First-principles data

tetragonal Co3 Fe1 Mn1 Pd3 in P4mm by MACE-MPA-0 (machine-learned potential) -> conventional cell volume 106.4 Å³, number of formula units Z 1
Cd2Si2SbAs3 in Pc by r²SCAN+rVV10 -> cell volume (16 atoms) 402.2 Å³
Fe4CoIr7 in Cmmm by DFT-r2SCAN (remark: not the ground state) -> unit-cell volume (Z = 2) 321.0 Å³
rhombohedral Al3 Hf1 Zn3 in R-3m by r²SCAN+SOC -> cell volume V (hexagonal axes, 21 atoms) 374.9 Å³
Y4NbN5 in I4 by DFT-PBEsol -> cell volume V (20 atoms) 266.2 Å³, volume per atom 13.31 Å³
trigonal Pb3 Se4 Zn1 in P3m1 by WC -> unit cell volume 265.2 Å³, number of atoms in the cell 8
tetragonal Nb2 Ni1 Ru1 Sn2 in I-42d by DFT-PBEsol -> cell volume 440.9 Å³, number of formula units Z 4
orthorhombic Nb1 O10 Sb2 Ta1 in Amm2 by DFT-r2SCAN -> unit cell volume 471.2 Å³, number of formula units Z 2, volume per atom 16.83 Å³